When rock-salt YP (Fm-3m) is calculated with r²SCAN, the unit cell volume (Z = 4) is 183.3 Å³.

When hexagonal Bi$_{2}$Ge$_{3}$O$_{9}$ (P6$_{3}$/m) is calculated with BLYP, the conventional cell volume is 467.9 Å³ and the number of formula units Z is 2.

When rhombohedral Ra$_{2}$LaTaO$_{6}$ (R$\bar{3}$) is calculated with HSE06, the unit cell volume (hexagonal axes, 30 atoms) is 498.9 Å³ and the volume per atom is 16.63 Å³.

We ran PBE on hexagonal LiBaBi (P$\bar{6}$2m) and found that its unit cell volume (Z = 3) is 309.4 Å³.

We ran r²SCAN on Mg3InN3 (P2/m) and found that its cell volume V is 377.4 Å³ and its number of atoms in the cell is 28.

When cubic La$_{3}$Pt$_{3}$Sb$_{4}$ (I$\bar{4}$3d) is calculated with r2SCAN+rVV10, the unit cell volume is 1001 Å³ and the number of formula units Z is 4.

We ran PET-MAD-S 1.6 (machine-learned potential) on Mg2GeO4 (Fd-3m) and found that its cell volume (Z = 8) is 561.1 Å³.

We ran PET-MAD-S 1.6 (machine-learned potential) on orthorhombic lead(II) zirconate (Amm2) and found that its cell volume (Z = 2) is 146.4 Å³.